[r2SCAN+U+rVV10] Cl8FeP (Pbcm): heat of formation = -0.9 eV per atom
[the Bethe-Salpeter equation (on r2SCAN's bands)] K2NiF4-type Ba2O4Zr: lowest singlet exciton binding energy from the Bethe–Salpeter equation = 0.472 eV, energy separation from S1 to the first bright excitonic state = 242 meV, total oscillator strength density of the lowest-lying bright exciton = 0.91 per nm³, singlet–triplet exchange splitting of the lowest exciton = 6.7 meV
[r2SCAN meta-GGA] Al2H8Mg (Immm): mean atomic volume = 9 Å^3/atom
[HSE06@PBE] (11-20)-oriented BiCsF6 surface (R-3), 4.0 Å film: calculated lowest direct bandgap = 5.717 eV
[DFT (PBE)] BeRh (Pm-3m): mean atomic volume = 11 Å^3/atom
[r2SCAN meta-GGA] rutile IrO2, at 4.5 GPa: ρλ figure of merit for c-axis transport = 15.89 10⁻¹⁶ Ω m²
[r2SCAN+D3(BJ)] orthorhombic Bi2Se3, atomically thin sheet, 1 layer: cleavage energy Ecl = 0.5 J m-2
[DFT (PBEsol)] Al2BGaN4 (I-42m), +1.6% biaxial strain in the (100) plane: hole eff. mass (directional harmonic avg.) = 0.577 m_e, Hill-averaged shear modulus GH = 143.8 GPa, E_Hill = 353.1 GPa, ΔE vs. the undeformed cell = 4.954 meV/atom, average in-plane normal stress (+ tensile, − compressive) = 5.414 GPa